Calculated properties

According to hybrid DFT (HSE06), F6 Hf1 Hg1 (space group No. 225) has a volume per atom of 19.8 Å³ per atom.
According to DFT (r2SCAN), Ag1 Cr1 Ti2 (space group No. 123) has a volume per atom of 16.1 Å³ per atom.
According to DFT (LDA), 1T-HfSe2 (space group P-3m1) (+0.8% uniaxial strain along [1-100]) has a volume per atom of 23.3 Å³ per atom.
At the DFT (r2SCAN) level, Fe1 Ru4 Ta3 (space group No. 47) shows a volume per atom of 15.1 Å³ per atom.